Calculated properties

MACE-MPA-0 (machine-learned potential) gives InScO3 [No. 8] a unit cell volume of 259.8 Å³ and a number of atoms in the cell of 20.

r2SCAN gives cubic TiCaO3 [No. 221] a unit cell volume of 57.52 Å³, a number of formula units Z of 1 and a volume per atom of 11.50 Å³.

r2SCAN+rVV10 predicts that Mg2CdO3 [P-3m1] has a unit cell volume of 62.52 Å³ and a number of formula units Z of 1.

r2SCAN predicts that antifluorite Mg2Sn [Fm-3m] has a unit cell volume of 307.6 Å³ and a number of atoms in the cell of 12.